{"formula": "WO3", "sg": "Pbcm", "case": "O 1s core level", "xc": "HSE06 hybrid DFT", "binding energy from the valence band top [eV]": 526.97}
{"formula": "BN (boron nitride)", "sg": "P6_3/mmc", "case": "N 1s core level", "xc": "HSE06 hybrid DFT", "binding energy from the valence band top [eV]": 395.82}
{"formula": "α-MoO3", "sg": "Pnma", "case": "Mo 3d5/2 core level", "xc": "HSE06 hybrid DFT", "binding energy from the valence band top [eV]": 228.81}
{"formula": "Ba2InRuO6", "sg": "P-3m1", "case": "In 3d core level, reference: indium, in space group 139", "xc": "r2SCAN meta-GGA", "binding energy from the valence band top [eV]": 443.04, "binding energy shift [eV]": -0.86, "initial state part of the shift [eV]": -2.21, "screening part of the shift [eV]": 1.35}
{"formula": "γ-Y2Si2O7", "sg": "P21/c", "case": "Si 2p core level, reference: silicon, in space group 227", "xc": "r2SCAN meta-GGA", "binding energy from the valence band top [eV]": 99.30, "binding energy shift [eV]": 0.51, "initial state part of the shift [eV]": -1.72, "screening part of the shift [eV]": 2.23}
{"formula": "zircon scandium vanadate", "case": "V 2p core level, reference: vanadium, in space group 229", "xc": "r2SCAN meta-GGA", "binding energy from the valence band top [eV]": 514.28, "binding energy shift [eV]": 2.18, "initial state part of the shift [eV]": 0.18, "screening part of the shift [eV]": 2.00}
{"formula": "Sb2AsS2", "sg": "C2/m", "case": "Sb 3d core level, reference: antimony, in space group 166", "xc": "r2SCAN meta-GGA", "binding energy from the valence band top [eV]": 528.83, "binding energy shift [eV]": 0.63, "initial state part of the shift [eV]": 0.05, "screening part of the shift [eV]": 0.58}
{"formula": "Sr2SnO4 (strontium orthostannate)", "sg": "P4_2/ncm", "case": "Sn 3d5/2 core level", "xc": "HSE06 hybrid DFT", "binding energy from the valence band top [eV]": 480.67}
{"formula": "Zr3SnO8", "sg": "P-43m", "case": "Sn 3d5/2 core level", "xc": "HSE06 hybrid DFT", "binding energy from the valence band top [eV]": 480.92}
{"formula": "Ta3N5 (tantalum(V) nitride)", "sg": "Cmcm", "case": "Ta 4f7/2 core level", "xc": "HSE06 hybrid DFT", "binding energy from the valence band top [eV]": 23.16}
{"formula": "KHoBeF6", "sg": "P2_1/m", "case": "Be 1s core level", "xc": "HSE06 hybrid DFT", "binding energy from the valence band top [eV]": 109.07}
{"formula": "Cu2CdGeTe4", "sg": "I-42m", "case": "Te 3d5/2 core level", "xc": "HSE06 hybrid DFT", "binding energy from the valence band top [eV]": 569.61}
{"formula": "WMoS4", "sg": "Amm2", "case": "Mo 3d5/2 core level", "xc": "HSE06 hybrid DFT", "binding energy from the valence band top [eV]": 227.61}
{"formula": "YAl3N4", "sg": "Cm", "case": "N 1s core level, reference: TiN, in space group 225", "xc": "r2SCAN meta-GGA", "binding energy from the valence band top [eV]": 394.88, "binding energy shift [eV]": -2.29, "initial state part of the shift [eV]": -3.43, "screening part of the shift [eV]": 1.14}
{"formula": "tialite (aluminum titanate)", "case": "O 1s core level, reference: IrO2, in space group 136", "xc": "r2SCAN meta-GGA", "binding energy from the valence band top [eV]": 528.36, "binding energy shift [eV]": -1.64, "initial state part of the shift [eV]": -3.67, "screening part of the shift [eV]": 2.04}
{"formula": "Mg2SnGeP4", "sg": "I-4", "case": "P 2p core level, reference: CoP, in space group 62", "xc": "r2SCAN meta-GGA", "binding energy from the valence band top [eV]": 127.42, "binding energy shift [eV]": -2.08, "initial state part of the shift [eV]": -2.58, "screening part of the shift [eV]": 0.50}
{"formula": "chalcopyrite zinc germanium phosphide", "case": "Zn 2p core level, reference: zinc, in space group 194", "xc": "r2SCAN meta-GGA", "binding energy from the valence band top [eV]": 1021.35, "binding energy shift [eV]": -0.45, "initial state part of the shift [eV]": -0.96, "screening part of the shift [eV]": 0.51}
{"formula": "brannerite-type zinc metavanadate", "sg": "C2/m", "case": "O 1s core level", "xc": "HSE06 hybrid DFT", "binding energy from the valence band top [eV]": 526.67}
{"formula": "TlSe-type thallium indium ditelluride", "case": "In 3d5/2 core level", "xc": "HSE06 hybrid DFT", "binding energy from the valence band top [eV]": 441.76}